T′-La2CuO4 (space group I4/mmm), start: r²SCAN / G0W0@r2SCAN / r2SCAN+G0W0 band gap: 1.67 eV / G0W0/r2SCAN lowest spin-allowed direct bandgap: 2.14 eV / energy separation between spin-up and spin-down conduction band edges from one-shot GW on r2SCAN: 0.00 eV / exchange splitting of the valence band maximum from G₀W₀ on top of r²SCAN: 0.00 eV